DFT results

Compound & Space group & Functional & Result \\
\hline
HfZrMoZn & P4mm & PBEsol & elastic constant C13 94.65 GPa; elastic constant C33 167.3 GPa; elastic constant C44 34.16 GPa; ħω_p (directional average) 4.932 eV; basal-plane Drude plasma energy ħω_p 5.227 eV; intraband plasma frequency ωp (E ∥ c) 4.282 eV \\
NaLi2SbBr6 & R-3 & PBEsol & elastic constant C13 6.88 GPa; elastic constant C33 16.16 GPa; elastic constant C44 5.72 GPa; Voigt-Reuss-Hill Poisson ratio ν_VRH 0.258; vL (polycrystal) 2.557 km s⁻¹; polycrystalline shear wave velocity 1.461 km s⁻¹ \\
BaPdAuGa & R3m & HSE06 & elastic constant C13 32.29 GPa; elastic constant C33 77.20 GPa; elastic constant C44 13.88 GPa; Voigt-Reuss-Hill Poisson ratio ν_VRH 0.341; vL (polycrystal) 3.107 km s⁻¹; polycrystalline shear wave velocity 1.526 km s⁻¹ \\
Fe3PbGe2 & P-6m2 & PBEsol & elastic constant C13 71.03 GPa; elastic constant C33 221.0 GPa; elastic constant C44 33.81 GPa; maximum atom-resolved spin moment 1.600 μ_B; Voigt-Reuss-Hill Poisson ratio ν_VRH 0.332; vL (polycrystal) 4.698 km s⁻¹ \\